First-principles data

Calculations on Ca$_2$Ru$_2$O$_7$ (Ima2) with r2SCAN meta-GGA yield a Δa/a (%) per 1% ΔV/V of 0.31, a percent change in lattice parameter b per 1% change in volume of 0.45 and a percentage change in lattice constant c for a volume change of 1% of 0.24.
Calculations on Sr3EuRhO6 (R-3c) with r2SCAN meta-GGA yield a Δa/a (%) per 1% ΔV/V of 0.38 and a percentage change in lattice constant c for a volume change of 1% of 0.23.
With r2SCAN meta-GGA, we obtain for SrSi$_2$O$_5$ (Cmce) a Δa/a (%) per 1% ΔV/V of 0.19, a percent change in lattice parameter b per 1% change in volume of 0.23 and a percentage change in lattice constant c for a volume change of 1% of 0.58.
With r2SCAN meta-GGA, we obtain for Ca$_2$AlF$_7$ (Pnma) a Δa/a (%) per 1% ΔV/V of 0.41, a percent change in lattice parameter b per 1% change in volume of 0.32 and a percentage change in lattice constant c for a volume change of 1% of 0.27.
With r2SCAN meta-GGA, we obtain for CuSnF$_6$ (P$\bar{1}$) a Δa/a (%) per 1% ΔV/V of 0.45, a percent change in lattice parameter b per 1% change in volume of 0.61 and a percentage change in lattice constant c for a volume change of 1% of 0.10.
Calculations on scandium monogermanide (Cmcm) with r2SCAN meta-GGA yield a Δa/a (%) per 1% ΔV/V of 0.32, a percent change in lattice parameter b per 1% change in volume of 0.34 and a percentage change in lattice constant c for a volume change of 1% of 0.34.
With r2SCAN meta-GGA, we obtain for rhenium dioxide (Pbcn) a Δa/a (%) per 1% ΔV/V of 0.41, a percent change in lattice parameter b per 1% change in volume of 0.27 and a percentage change in lattice constant c for a volume change of 1% of 0.32.
Calculations on Tl2SiS3 (P-1) with r2SCAN+rVV10 yield a Δa/a (%) per 1% ΔV/V of 0.54, a percent change in lattice parameter b per 1% change in volume of 0.32 and a percentage change in lattice constant c for a volume change of 1% of 0.22.
Calculations on T′-La2PdO4 (I4/mmm) with r2SCAN meta-GGA yield a Δa/a (%) per 1% ΔV/V of 0.24 and a percentage change in lattice constant c for a volume change of 1% of 0.51.
With r2SCAN+rVV10, we obtain for 4H-tin diselenide a Δa/a (%) per 1% ΔV/V of 0.10 and a percentage change in lattice constant c for a volume change of 1% of 0.79.
With r2SCAN+U, we obtain for Ba$_2$CoB$_6$O$_{12}$ (R$\bar{3}$) a Δa/a (%) per 1% ΔV/V of 0.17 and a percentage change in lattice constant c for a volume change of 1% of 0.65.
With r2SCAN+rVV10, we obtain for tin(II) oxalate (C2/c) a Δa/a (%) per 1% ΔV/V of 0.17, a percent change in lattice parameter b per 1% change in volume of 0.58 and a percentage change in lattice constant c for a volume change of 1% of 0.37.
Calculations on Zn$_2$(SeO$_3$)F$_2$ (Pnma) with r2SCAN meta-GGA yield a Δa/a (%) per 1% ΔV/V of 0.35, a percent change in lattice parameter b per 1% change in volume of 0.22 and a percentage change in lattice constant c for a volume change of 1% of 0.42.
With r2SCAN meta-GGA, we obtain for PrRhSn (P-62m) a Δa/a (%) per 1% ΔV/V of 0.36 and a percentage change in lattice constant c for a volume change of 1% of 0.28.
With r2SCAN meta-GGA, we obtain for Ca$_6$Cu$_2$Sn$_7$ (C2/m) a Δa/a (%) per 1% ΔV/V of 0.35, a percent change in lattice parameter b per 1% change in volume of 0.37 and a percentage change in lattice constant c for a volume change of 1% of 0.28.
Calculations on Zr2Ni2Sn (P42/mnm) with r2SCAN meta-GGA yield a Δa/a (%) per 1% ΔV/V of 0.32 and a percentage change in lattice constant c for a volume change of 1% of 0.36.
With r2SCAN meta-GGA, we obtain for LiNbO3-type lithium tantalate a Δa/a (%) per 1% ΔV/V of 0.38 and a percentage change in lattice constant c for a volume change of 1% of 0.23.
Calculations on KH2PO3S (Cm) with r2SCAN meta-GGA yield a Δa/a (%) per 1% ΔV/V of 0.38, a percent change in lattice parameter b per 1% change in volume of 0.19 and a percentage change in lattice constant c for a volume change of 1% of 0.45.